Cu3SrBa2O6 in P4/mmm / r²SCAN+U / volume of the unit cell: 185.0 Å³ / number of atoms in the cell: 12
Cu3SiTe in Pmmm / PBE / volume of the unit cell: 90.06 Å³ / number of formula units Z: 1
TiFeLiI6 in C2 / r²SCAN+U+rVV10 / volume of the unit cell (Z = 2): 593.5 Å³
Zn4CdSTe4 in Cm / PET-OMAD-S (machine-learned potential) / volume of the unit cell: 546.7 Å³ / number of formula units Z: 2